DFT results

Calculations on KBiCu$_{2}$Cl$_{6}$ (R$\bar{3}$) with r2SCAN + spin-orbit coupling yield a valence-band spin splitting Δ$_{v}$ of 0.00 meV, a valence-band spin-splitting coefficient α of 0.00 eV Å, a conduction-band spin splitting of 0.00 meV and a conduction band spin splitting parameter α$_{c}$ of 0.00 eV Å.